Computed values

Crystal; Space group; Method; Result
ordered Sn₀.₅Ge₀.₅O₂; P4̄2₁m; PBE; "unit cell volume 133.8 Å³; number of atoms in the cell 12; volume per atom 11.15 Å³"
CaCu5-type YCo₅; -; MACE-MPA-0 (machine-learned potential); "unit cell volume 82.99 Å³; number of formula units Z 1"